compound  space group  theory  remark  result
Rh$_3$W$_2$B$_5$  Imm2  DFT (r2SCAN)  -  cell volume V (20 atoms) 210.4 Å³
SnZrHfS$_6$  R3  rVV10  -  cell volume V (hexagonal axes) 631.3 Å³; number of atoms in the cell 27
Al$_2$ScGe$_2$  P-3m1  DFT (r2SCAN)  -  cell volume V 95.85 Å³; number of atoms in the cell 5
AgV$_2$B$_2$  Cmcm  DFT (PBE)  -  cell volume V (Z = 8) 435.6 Å³
NbAg$_3$Se$_2$Te$_2$  Cmm2  DFT (PBEsol)  -  cell volume V 472.0 Å³; number of formula units Z 2
Y6Si2TeSe3  C2/m  r2SCAN+rVV10  -  cell volume V (24 atoms) 604.6 Å³
VTl$_4$Br$_6$  Im-3m  r2SCAN+U+rVV10  -  cell volume V (22 atoms) 790.2 Å³
YAl₄BN₆  P3m1, #156  DFT (PBEsol)  -  cell volume V 129.3 Å³; number of atoms in the cell 12
In$_2$Sc$_2$N  R-3m  DFT (r2SCAN)  -  cell volume V (hexagonal axes) 284.8 Å³; number of atoms in the cell 15; volume per atom 18.99 Å³
AlGa$_5$As$_6$  P31m  PET-OMat-S+D3(BJ) (machine-learned potential)  -  cell volume V 275.0 Å³; number of atoms in the cell 12
KHCl$_2$  P2$_1$/m  rev-vdW-DF2  doubtful  cell volume V 202.0 Å³; number of atoms in the cell 8
NbSe$_2$Br$_2$  C2/m  vdW-DF-cx  -  cell volume V (20 atoms) 505.0 Å³
ordered Hf$_{0.5}$Ti$_{0.5}$O$_2$  I4$_1$md  TM  -  cell volume V 276.2 Å³; number of atoms in the cell 24
AuPSe2  Pm  rVV10  -  cell volume V (4 atoms) 102.3 Å³
SrAg₂SiTe₄  I222, #23  DFT (r2SCAN)  -  cell volume V (16 atoms) 497.0 Å³
TaNb3Co8  P-4m2  DFT (LDA)  -  cell volume V 142.9 Å³; number of formula units Z 1
CsNO$_2$  Cm  DFT (r2SCAN)  -  cell volume V 191.7 Å³; number of formula units Z 2
rock-salt LiCl  -  revPBE+D3(BJ)  -  cell volume V (Z = 4) 125.2 Å³; volume per atom 15.65 Å³
WRu3  P63/mmc  r2SCAN+SOC  -  cell volume V (Z = 2) 112.4 Å³; volume per atom 14.05 Å³
AuMnTiHf  P4mm  OFR2  -  cell volume V 63.43 Å³; number of formula units Z 1
Al$_4$YLa$_3$O$_{12}$  Im-3m  DFT (PBEsol)  -  cell volume V (Z = 2) 419.8 Å³
AuCaN  P4$_2$/mmc  DFT (PBEsol)  -  cell volume V 102.5 Å³; number of formula units Z 2
TiRb$_2$Sb$_2$S$_6$  P-1  r2SCAN+rVV10  -  cell volume V 297.9 Å³; number of atoms in the cell 11
SnZrO$_4$  P-4m2  PET-OMat-S (machine-learned potential)  -  cell volume V (6 atoms) 70.96 Å³; volume per atom 11.83 Å³